Q: What does r²SCAN give for YRuH4 (P21/c)?
A: The E above hull is 0.0 meV per atom, the cohesive energy is 3.84 eV per atom, the electronic density of states at the Fermi level N(E_F) is 0.10 per eV per atom, the Sommerfeld constant without mass enhancement is 1.38 mJ/(mol K²) and the ρ_calc is 6.00 g/cm3.